Computed values

- Ca4IrGa12 [Im-3m]: DFT-r2SCAN Ca-3d N(E$_F$) per eV per Ca atom 0.45, Ir-5d N(E$_F$) per eV per Ir atom 0.75, Ga-4s N(E$_F$) per eV per Ga atom 0.058, Ga-4p N(E$_F$) per eV per Ga atom 0.41
- RbBrF$_2$ [R$\bar{3}$m], -2.25% (0001) biaxial strain, out-of-plane dimension fixed: r2SCAN+D3(BJ) softest optical mode frequency at q = 0 (negative if unstable) 73.74 cm-1, average high-frequency dielectric constant 2.186, orientationally averaged refractive index in the long-wavelength limit 1.479, birefringence (n$_e$ − n$_o$) 0.208
- B1 HfC: DFT-r2SCAN bulk resistivity at room temperature 13.0 μΩ-cm [observed: resistivity = 40 μΩ cm (cubic, 293 K)]
- Ta5AlGe2 [I4/mcm]: DFT-r2SCAN Ta 5d electron count per atom (filled states) 4.1, centre of gravity of the occupied Ta 5d states with respect to the Fermi energy -2.47 eV, Al 3p electron count per atom (filled states) 2.4, centre of gravity of the occupied Al 3p states with respect to the Fermi energy -2.98 eV, Ge 4s electron count per atom (filled states) 1.2, centre of gravity of the occupied Ge 4s states with respect to the Fermi energy -10.14 eV
- SrGe$_2$ (1 0 1) [Pnma], terminated by Ge over 3 Ge, from the bulk band edges: DFT-r2SCAN VBM depth below vacuum 3.95 eV
- Pt$_6$B (1 1 0) [C2/c], terminated by Pt over B, Pt and Pt: DFT-r2SCAN directionally averaged tensile surface stress 1.5 N/m
- WTe$_3$O$_9$ (10$\bar{1}$0) [P31c]: r2SCAN+rVV10 surface energy γ 0.60 J m-2
- AgAs [P$\bar{3}$m1]: SCAN calculated band gap E$_g$ 0.00 eV
- BiSb3Se6 [P21/m], Se on Bi's site, in the growth that favours it most: r2SCAN+rVV10 with HSE06 band edges (remark: further charges may be stable) defect formation energy ΔH$_D$,q (q = +1, E$_F$ = E$_V$) 0.81 eV, defect formation energy ΔH$_D$,q (q = -1, E$_F$ = E$_V$) 0.86 eV
- Li4SrP2 [R-3m], interstitial H: DFT-HSE06 (-1/+1) CTL above the VBM 0.88 eV, (-1/+1) CTL below the CBM 0.77 eV
- CrAu5 [Cmmm], -1.5% biaxial strain in the (001) plane: DFT-r2SCAN V/N 17.1 Å³ per atom
- BaMg(CO$_3$)$_2$ [R$\bar{3}$c], self-trapped hole (STH): DFT-r2SCAN energy gain upon self-trapping 0.89 eV, E$_t$ − E$_v$ 2.16 eV, lattice distortion energy 1.27 eV, hopping activation energy E$_a$ 0.31 eV
- RbMg$_4$Sb$_3$ [P4/mmm]: r2SCAN+D4 (remark: without LO-TO splitting) highest optical phonon frequency at Γ 281 cm-1
- PaHSeCl [R3m]: r2SCAN+rVV10 ε$_2$^inter(3 eV) 4.2, ε$_2$^inter(5 eV) 2.2
- La$_6$Ir$_3$Sb [P2$_1$/m]: DFT-r2SCAN calculated band gap E$_g$ 0.00 eV
- LaBiO4 [C2/c]: DFT-r2SCAN elastic modulus c$_{46}$ -4.3 GPa
- GaAs/In0.3125Al0.6875P on GaAs(110): HSE06+SOC conduction band lineup (In$_{0.3125}$Al$_{0.6875}$P measured from GaAs) 0.050 eV, valence band lineup (GaAs measured from In$_{0.3125}$Al$_{0.6875}$P) 0.817 eV, calculated bandgap of GaAs 1.304 eV, calculated bandgap of In$_{0.3125}$Al$_{0.6875}$P 2.172 eV
- Hf$_2$CrPt$_9$ [P4/mmm]: r2SCAN+SOC spin part of the magnetisation 0.21 T
- ScTiCu$_4$ZnAl [P4/mmm]: DFT-r2SCAN V$_{zz}$ at the Sc nucleus -0.12 ×10²¹ V/m², η of the EFG at Sc 0.00, magnitude of the Sc quadrupole coupling constant 0.639 MHz, Sc NQR frequency ν$_{NQR}$ (highest line) 0.137 MHz, V$_{zz}$ at the Ti nucleus 0.31 ×10²¹ V/m², η of the EFG at Ti 0.00
- KLiInF$_5$ [C2/c]: r2SCAN shifted to the HSE06 gap long-wavelength limit of the optical refractive index n$_∞$ 1.39, electronic contribution to the dielectric constant 1.95, RI at 589 nm 1.40, Δn (long-wavelength limit) 0.012, birefringence (λ = 589 nm) 0.013, Abbe no. 88
- Sr$_3$GaN$_3$ [P2$_1$/c]: r2SCAN+rVV10 net spin moment 0.00 Bohr magnetons per atom
- Cs$_2$RbSnSb$_2$ [Ibam]: r2SCAN+rVV10 ε$_1$ at 633 nm 6.6, Im(ε) at 633 nm 5.5
- 2H-YCuO$_2$ [P6$_3$/mmc], neutral missing Y atom, Y-rich chemical potentials: DFT-r2SCAN formation energy before geometry optimization 13.00 eV, ΔM$_{tot}$ 3 μB
- film of BaB$_2$Se$_6$(001) on Pb$_2$O$_3$(100): r2SCAN+rVV10 with HSE06 band edges valence band lineup (BaB$_2$Se$_6$ measured from Pb$_2$O$_3$) 0.04 eV, conduction band lineup (BaB$_2$Se$_6$ measured from Pb$_2$O$_3$) 0.64 eV